Simulation summary

DFT (r2SCAN) run on Ba3HfSn2O9 (space group P-3m1), (01-11) surface, ending in Ba3O3 over HfSn2O6 and, on the other side, ending in HfSn2O6 over Ba3O3 finished: mean surface energy = 1.23 J/m², filled surface states above valence top = 0.51 eV, empty surface states below conduction bottom = 1.16 eV, mean tensile surface stress averaged over directions = 2.3 N/m